BeS<sub>2</sub>Sn in Cm
functional: PET-OMAD-S+D3(BJ) (machine-learned potential)
volume of the unit cell: 144.9 Å³
number of atoms in the cell: 8

AlAsInSb in R3m
functional: PBE
volume of the unit cell (hexagonal axes): 358.2 Å³
number of atoms in the cell: 12
volume per atom: 29.85 Å³

diamond (C)
functional: r2SCAN
unit cell volume: 45.21 Å³
number of atoms in the cell: 8

MnO<sub>6</sub>Sr<sub>2</sub>Ta in Fm-3m
functional: SevenNet-l3i5 (machine-learned potential)
cell volume V: 520.7 Å³
number of atoms in the cell: 40